DFT results

Calculations on Cd(SH)I in Pmn21 with r²SCAN+rVV10 yield a unit cell volume of 187.8 Å³, a number of atoms in the cell of 8 and a volume per atom of 23.48 Å³. With DFT (r2SCAN), we obtain for Hf4O5N2 in I4cm a unit-cell volume (88 atoms) of 1049 Å³ and a volume per atom of 11.92 Å³.